Mg2MoPt3 (P4/mmm) by HSE06 -> lowest optical phonon at the zone centre (negative if imaginary) 57.93 cm⁻¹
Y5Co4Cu (P4/mmm), using the Sc5Co4Cu cell parameters by r2SCAN -> lowest optical phonon at the zone centre (negative if imaginary) 58.08 cm⁻¹